BeIn$_4$Ga$_2$F$_8$ (I$\bar{4}$m2) was studied in r2SCAN+rVV10, where its net moment per formula unit equals 0.00 μB.
Within HSE06, Ba$_2$BiNbO$_6$ (R$\bar{3}$) is found to have a total magnetic moment per formula unit of 0.00 μB.
Hf$_4$VCN$_4$ (R3m) was studied in PBE (remark: doubtful), where its magnetic moment per formula unit equals 0.19 μB.
TiMnFeAl (F$\bar{4}$3m) was studied in PBEsol, where its net magnetic moment equals 1.96 μB per formula unit.
Within AM05, RuRh$_4$Ni$_5$ (P3m1) (remark: another spin order may be lower) is found to have a magnetic moment per formula unit of 3.78 μB.
Within r²SCAN, NiGeS (P2$_1$/c) is found to have a total magnetic moment of 0.00 μB/formula unit.
WReS$_4$ (P$\bar{6}$m2) was studied in rev-vdW-DF2, where its magnetic moment equals 0.38 μB/formula unit.
Gd$_2$MgTiO$_6$ (P2$_1$/c) was studied in r²SCAN, where its magnetic moment equals 0.00 μB per formula unit.
Within r2SCAN+rVV10, Sn$_2$VO$_4$F (P2$_1$/c) is found to have a total spin moment of 0.00 μB per formula unit.
Bi2O2Se (I4/mmm) was studied in HSE06, where its net moment equals 0.00 μB/formula unit.
SmS$_2$ (P2$_1$/c) was studied in PBEsol (remark: other calculations of this phase find no net moment), where its total magnetic moment per formula unit equals 5.12 μB.
Within r²SCAN, CsCeS$_2$ (R$\bar{3}$m) (remark: the magnetic order is undecided) is found to have a magnetic moment of 1.0 μB per formula unit.
Within r²SCAN, ZrNi2Al5 (I4/mmm) is found to have a total spin moment of 0.00 μB/formula unit.
Ni5Ge (Cmmm) was studied in r²SCAN, where its net moment equals 2.08 μB/formula unit.
Within HSE06, GdCo$_3$B$_2$ (P6/mmm) (remark: other calculations of this phase find no net moment) is found to have a magnetic moment of 8.14 μB/formula unit.
Within PBEsol, Y$_2$CoPd$_3$ (R$\bar{3}$m) (remark: another spin order may be lower) is found to have a total magnetic moment of 0.79 μB per formula unit.